DFT results

- Ta3Nb4Ru [P4/mmm]: r2SCAN meta-GGA shear modulus 61.9 GPa, E-modulus 169 GPa, Poisson's ratio σ 0.36, ρ_calc 12.1 g cm⁻³, bulk modulus under hydrostatic loading 205 GPa, universal elastic anisotropy index 0.03